Within r2SCAN, Y8RuIn2 (space group C2/m) is found to have an energy above the ground-state hull of 61 meV atom⁻¹, an E_coh per atom of 4.34 eV atom⁻¹, a total density of states (TDOS) at EF of 0.71 per eV per atom, a band value of the electronic specific heat coefficient of 18.4 mJ/(mol K²) and a volumetric mass density of 5.59 g/cm³.
Ca3Mg2In3 (space group Immm) was studied in r2SCAN, where its energy above the ground-state hull equals 71 meV atom⁻¹, its E_coh per atom equals 2.50 eV atom⁻¹, its total density of states (TDOS) at EF equals 0.35 per eV per atom, its band value of the electronic specific heat coefficient equals 6.72 mJ/(mol K²) and its volumetric mass density equals 4.03 g/cm³.
Within r2SCAN, Hf5Fe4Ag (space group #123) is found to have an energy above the ground-state hull of 83 meV atom⁻¹, an E_coh per atom of 5.44 eV atom⁻¹, a total density of states (TDOS) at EF of 0.44 per eV per atom, a band value of the electronic specific heat coefficient of 10.5 mJ/(mol K²), a volumetric mass density of 12.41 g/cm³ and a spin-orbit-corrected formation energy per atom of -0.113 eV atom⁻¹.
La2Ni2Ag (space group #65) was studied in PBEsol+DMFT, where its electronic specific-heat coefficient γ equals 11.365 mJ/(mol K²).
Within r2SCAN+rVV10, BaSrAuAl (space group #160) is found to have an energy above the ground-state hull of 64 meV atom⁻¹, an E_coh per atom of 3.41 eV atom⁻¹, a total density of states (TDOS) at EF of 0.76 per eV per atom, a band value of the electronic specific heat coefficient of 7.20 mJ/(mol K²), a volumetric mass density of 4.98 g/cm³ and a spin-orbit-corrected formation energy per atom of -0.493 eV atom⁻¹.
YCo2In (space group #51) was studied in PBEsol+DMFT, where its electronic specific-heat coefficient γ equals 35.852 mJ/(mol K²).
Within r2SCAN, quasi-harmonic to first order, at constant pressure, with the electrons' part, if any, ScSbO4 (space group #14) is found to have a r2SCAN isobaric heat capacity at 300 K of 110.4 J/(mol K).
Within PBEsol+DMFT, LaNi2In2B (space group #123) is found to have an electronic specific-heat coefficient γ of 9.660 mJ/(mol K²).
Within r2SCAN+rVV10, Cs2GeS4 (space group C2/m) is found to have a lattice vibrational entropy at 50 K of 52.5 J/(mol K), a lattice vibrational entropy at 100 K of 117.6 J/(mol K), a lattice vibrational entropy at 200 K of 208.6 J/(mol K), a lattice vibrational entropy at 298 K of 270.9 J/(mol K), a lattice vibrational entropy at 600 K of 387.1 J/(mol K) and a lattice vibrational entropy at 1000 K of 474.6 J/(mol K).
Within r2SCAN, ZrMo2 (space group #194) is found to have an energy above the ground-state hull of 26 meV atom⁻¹, an E_coh per atom of 5.75 eV atom⁻¹, a total density of states (TDOS) at EF of 0.53 per eV per atom, a band value of the electronic specific heat coefficient of 3.72 mJ/(mol K²) and a volumetric mass density of 8.58 g/cm³. When ZrMo2 (C15 Laves, Fd-3m) is measured, the density is 8605 kg/m³ (polycrystal, theoretical density from lattice constant, XRD).
Cs2ThF6 (space group #71) was studied in r2SCAN, where its lattice vibrational entropy at 50 K equals 49.5 J/(mol K), its lattice vibrational entropy at 100 K equals 120.6 J/(mol K), its lattice vibrational entropy at 200 K equals 233.1 J/(mol K), its lattice vibrational entropy at 298 K equals 311.4 J/(mol K), its lattice vibrational entropy at 600 K equals 460.8 J/(mol K) and its lattice vibrational entropy at 1000 K equals 574.2 J/(mol K).
Within r2SCAN, MoCoNi6 (space group #38) is found to have an energy above the ground-state hull of 80 meV atom⁻¹, an E_coh per atom of 4.74 eV atom⁻¹, a total density of states (TDOS) at EF of 0.83 per eV per atom, a band value of the electronic specific heat coefficient of 15.76 mJ/(mol K²) and a volumetric mass density of 9.50 g/cm³.
TaCo3 (space group #139) was studied in PBEsol+DMFT, where its electronic specific-heat coefficient γ equals 17.320 mJ/(mol K²).
Within r2SCAN, CuAl2O4 (space group #8) is found to have an energy above the ground-state hull of 65 meV atom⁻¹, an E_coh per atom of 5.72 eV atom⁻¹, a total density of states (TDOS) at EF of 0.20 per eV per atom, a band value of the electronic specific heat coefficient of 3.22 mJ/(mol K²) and a volumetric mass density of 4.59 g/cm³. Measurements on CuAl2O4 (spinel, Fd-3m) find a density of 4.6 g/cm³ (X-ray density).
Ca3Ag8 (space group #12) was studied in r2SCAN, where its energy above the ground-state hull equals 52 meV atom⁻¹, its E_coh per atom equals 2.85 eV atom⁻¹, its total density of states (TDOS) at EF equals 0.35 per eV per atom, its band value of the electronic specific heat coefficient equals 9.0 mJ/(mol K²) and its volumetric mass density equals 6.70 g/cm³.
Within r2SCAN, Sr7Os4O19 (space group #12) is found to have a lattice vibrational entropy at 50 K of 66 J/(mol K), a lattice vibrational entropy at 100 K of 216 J/(mol K), a lattice vibrational entropy at 200 K of 495 J/(mol K), a lattice vibrational entropy at 298 K of 717 J/(mol K), a lattice vibrational entropy at 600 K of 1176 J/(mol K) and a lattice vibrational entropy at 1000 K of 1545 J/(mol K).
hexagonal VB2 was studied in PBEsol+DMFT, where its electronic specific-heat coefficient γ equals 3.495 mJ/(mol K²). In the lab, it shows a Sommerfeld coefficient of 4.83 mJ/(mol K²).
Within r2SCAN, Y2Ni3Cu (space group #194) is found to have an energy above the ground-state hull of 25 meV atom⁻¹, an E_coh per atom of 4.67 eV atom⁻¹, a total density of states (TDOS) at EF of 0.47 per eV per atom, a band value of the electronic specific heat coefficient of 6.72 mJ/(mol K²) and a volumetric mass density of 7.46 g/cm³.
MgZnGa2 (space group #62) was studied in r2SCAN, where its energy above the ground-state hull equals 35 meV atom⁻¹, its E_coh per atom equals 2.30 eV atom⁻¹, its total density of states (TDOS) at EF equals 0.26 per eV per atom, its band value of the electronic specific heat coefficient equals 2.44 mJ/(mol K²) and its volumetric mass density equals 5.51 g/cm³.
Within PBEsol+DMFT, a (010) film of TaMoSi (about 12 Å thick ({100} on the underlying tetragonal axes)) is found to have an electronic specific-heat coefficient γ of 4.569 mJ/(mol K²).
Within r2SCAN, Be3P2 (space group #137) is found to have a lattice vibrational entropy at 50 K of 2.0 J/(mol K), a lattice vibrational entropy at 100 K of 13.0 J/(mol K), a lattice vibrational entropy at 200 K of 47.5 J/(mol K), a lattice vibrational entropy at 298 K of 80.5 J/(mol K), a lattice vibrational entropy at 600 K of 155.0 J/(mol K) and a lattice vibrational entropy at 1000 K of 215.5 J/(mol K).
Zr2Ir2Ga (space group #71) was studied in r2SCAN, where its energy above the ground-state hull equals 72 meV atom⁻¹, its E_coh per atom equals 6.57 eV atom⁻¹, its total density of states (TDOS) at EF equals 0.72 per eV per atom, its band value of the electronic specific heat coefficient equals 8.45 mJ/(mol K²), its volumetric mass density equals 11.72 g/cm³ and its spin-orbit-corrected formation energy per atom equals -0.873 eV atom⁻¹.
Within PBEsol+DMFT, LuNiIn2 (space group Cmcm) is found to have an electronic specific-heat coefficient γ of 4.100 mJ/(mol K²).
Within PBEsol+DMFT, ScRhSi (space group P-62m) is found to have an electronic specific-heat coefficient γ of 2.592 mJ/(mol K²).
Sc3CoNiPt (space group #139) was studied in PBEsol+DMFT, where its electronic specific-heat coefficient γ equals 15.048 mJ/(mol K²).
Within r2SCAN+U, SrZnMnF6 (space group P312) is found to have a heat capacity at constant volume (50 K) of 46.8 J/(mol K), a heat capacity at constant volume (100 K) of 108.0 J/(mol K), a heat capacity at constant volume (200 K) of 174.6 J/(mol K), a heat capacity at constant volume (298 K) of 198.9 J/(mol K), a heat capacity at constant volume (600 K) of 217.8 J/(mol K) and a heat capacity at constant volume (1000 K) of 222.3 J/(mol K).
Within PBEsol+DMFT, Hf2TaNbMn4 (space group #123) (1 + 1 superlattice) is found to have an electronic specific-heat coefficient γ of 23.496 mJ/(mol K²).
CaRuCuSi2 (space group #119) (-1.5% biaxial strain in the (001) plane) was studied in PBEsol+DMFT, where its electronic specific-heat coefficient γ equals 6.580 mJ/(mol K²).
Nb4Pt4In3Ga (space group #215) was studied in r2SCAN+rVV10, harmonic, at constant volume, where its harmonic heat capacity CV at 298 K (r2SCAN) equals 283 J/(mol K).
Within r2SCAN+U, grattarolaite (Fe3O3(PO4)) is found to have a heat capacity at constant volume (50 K) of 28 J/(mol K), a heat capacity at constant volume (100 K) of 76 J/(mol K), a heat capacity at constant volume (200 K) of 148 J/(mol K), a heat capacity at constant volume (298 K) of 191 J/(mol K), a heat capacity at constant volume (600 K) of 244 J/(mol K) and a heat capacity at constant volume (1000 K) of 263 J/(mol K).
SrCaMo2O8 (space group #82) was studied in PBEsol, where its ⟨ε∞⟩ equals 3.905, its mean linear thermal expansivity at 300 K equals 12.98 ×10⁻⁶ K⁻¹, its mean Gruneisen parameter ⟨γ⟩ (300 K) equals 1.270, its isobaric heat capacity Cp at T = 300 K equals 232.3 J/(mol K), its third-law entropy at 298.15 K equals 261.0 J/(mol K) and its n_avg (long-wavelength limit, mean over directions) equals 1.976.
Within r2SCAN, Lu(SeO3)Cl (space group #62) is found to have a heat capacity at constant volume (50 K) of 34.2 J/(mol K), a heat capacity at constant volume (100 K) of 69.0 J/(mol K), a heat capacity at constant volume (200 K) of 103.2 J/(mol K), a heat capacity at constant volume (298 K) of 120.0 J/(mol K), a heat capacity at constant volume (600 K) of 139.8 J/(mol K) and a heat capacity at constant volume (1000 K) of 145.8 J/(mol K).